- pyrochlore europium stannate: r²SCAN Sn 5p orbital occupancy per atom 0.9, centroid of the occupied Sn 5p PDOS (E_VBM = 0) -3.84 eV, O 2p orbital occupancy per atom 4.9, centroid of the occupied O 2p PDOS (E_VBM = 0) -2.33 eV